Calculated properties

Q: What does r²SCAN give for SrGa2H2 (space group P-3m1)?
A: The resistivity–mean free path product along the worst axis is 204 ×10⁻¹⁶ Ω m².

Task: estimate the r²SCAN result for Sc2VFe3 (space group P63/mmc).
Answer: resistivity–mean free path product along the worst axis 21.8 ×10⁻¹⁶ Ω m² and transport spin polarization 45 %

Q: What does r²SCAN give for TaVIrPt (space group Pmmm)?
A: The resistivity–mean free path product along the worst axis is 13.6 ×10⁻¹⁶ Ω m².

Task: estimate the r²SCAN result for BaAu5In (space group R-3m).
Answer: resistivity–mean free path product along the worst axis 45.6 ×10⁻¹⁶ Ω m²